Simulation summary

Mg5Rh4Ga2 (space group P-1) | r2SCAN | bulk modulus 108 GPa
UNi2Si2 (space group I4/mmm) | r2SCAN | shear elastic modulus 76 GPa | Young's modulus 195 GPa